Computed values

orthorhombic WTi₃N₂ (#74) was studied in r²SCAN+SOC, where its cell volume per atom equals 12.2 Å³ per atom.